Calculations on BaLi₃P₂ [C2/m, monoclinic] with r2SCAN yield a volume per atom of 19.7 A^3/atom.

Calculations on Sr2RuCuN [P4/mmm] with r2SCAN yield a minimum ruthenium–nitrogen bond distance d_min of 1.89 Å, a minimum strontium–nitrogen bond distance d_min of 2.68 Å and a minimum strontium–copper bond distance d_min of 3.28 Å.

Calculations on titanium replacing magnesium in MgO [Fm-3m, cubic] with HSE06 yield a μ_spin(q = +2) of 0 μB, a μ_spin(q = +1) of 1 μB and a μ_spin(q = 0) of 2 μB.

With optPBE-vdW, we obtain for the (010) surface of TiNbMo5 [Fmm2] (11.2 Å film) a density of states within about 0.2 eV of the Fermi energy of 0.950 states/eV per atom.